Computed values

| crystal | symmetry | theory | remark | result |
|---|---|---|---|---|
| BaCaZr$_{2}$O$_{6}$ | Amm2 | BLYP | - | unit-cell volume (20 atoms) 306.2 Å³; volume per atom 15.31 Å³ |
| NbOS | Cmmm | MACE-MPA-0 (machine-learned potential) | - | cell volume 191.2 Å³; number of atoms in the cell 12 |
| BaSrTiSnO$_{6}$ | Pmm2 | rigid-ion Morse (force field) | doubtful | unit-cell volume (10 atoms) 130.8 Å³ |
| NaAgTe | F$\bar{4}$3m | rSCAN | - | conventional cell volume 326.9 Å³; number of atoms in the cell 12 |
| Hf$_{3}$VPt$_{4}$ | I4mm | PET-OMAD-S (machine-learned potential) | - | unit-cell volume (Z = 2) 272.8 Å³ |
| CZTS | I$\bar{4}$2m | DFT-HSE06 | - | cell volume V (Z = 2) 322.9 Å³ |
| BNbO$_{4}$ | F$\bar{4}$3m | DFT-PBEsol | - | unit cell volume 438.4 Å³; number of formula units Z 4 |
| Heusler ScNi$_{2}$Al | - | DFT-PBEsol | - | conventional cell volume 213.9 Å³; number of formula units Z 4 |
| BaCaAsH | P63mc | DFT-PBEsol | - | conventional cell volume 216.8 Å³; number of formula units Z 2; volume per atom 27.10 Å³ |
| Sn$_{2}$Ge$_{7}$Si | Imm2 | BLYP | - | unit cell volume 555.8 Å³; number of formula units Z 2 |
| Hf$_{3}$GeO$_{8}$ | C2/m | PBE+rVV10L | - | cell volume V 284.5 Å³; number of formula units Z 2 |
| CsNa$_{2}$VSe$_{4}$ | I$\bar{4}$2m | PET-MAD-S 1.6+D3(BJ) (machine-learned potential) | - | unit-cell volume (Z = 2) 492.5 Å³; volume per atom 30.78 Å³ |
| In$_{4}$Ga$_{4}$SSe$_{7}$ | P3m1 | PBE+D3(BJ) | - | volume of the unit cell (16 atoms) 421.0 Å³ |
| W6AgSe8 | R-3 | DFT-PBEsol | - | conventional cell volume (hexagonal axes, Z = 3) 891.9 Å³ |
| SrSb$_{3}$ | C2/m | N12 | - | conventional cell volume 516.6 Å³; number of atoms in the cell 16 |
| Ga$_{3}$P$_{2}$As | P3m1 | SevenNet-l3i5 (machine-learned potential) | - | unit cell volume 130.2 Å³; number of atoms in the cell 6; volume per atom 21.69 Å³ |
| TaCo$_{3}$ | Pmmn | DFT-HSE06 | - | cell volume V (Z = 2) 103.3 Å³ |
| C$_{12}$H$_{12}$Cl$_{4}$CuN$_{2}$ | P$\bar{1}$ | HSE06+D3(BJ) | - | unit cell volume (Z = 1) 351.5 Å³ |
| Hf2GaN | P63/mmc | DFT-r2SCAN | - | unit cell volume 123.0 Å³; number of atoms in the cell 8 |
| FeCo$_{10}$B$_{3}$ | Fm$\bar{3}$m | DFT-r2SCAN | - | volume of the unit cell 1107 Å³; number of atoms in the cell 112 |
| Ti$_{4}$AuAl$_{3}$ | P4/mmm | DFT-PBEsol | - | cell volume 126.9 Å³; number of formula units Z 1 |
| Ga$_{4}$Al$_{2}$Sb$_{5}$As | C222 | DFT-HSE06 | - | unit cell volume (24 atoms) 540.3 Å³; volume per atom 22.51 Å³ |
| Sn$_{4}$SiGe$_{3}$ | Pmm2 | SevenNet-l3i5 (machine-learned potential) | - | volume of the unit cell 230.3 Å³; number of formula units Z 1 |
| In2Ga2AlN5 | R3m | r2SCAN+D3(BJ)+SOC | - | unit cell volume (hexagonal axes) 380.8 Å³; number of formula units Z 3 |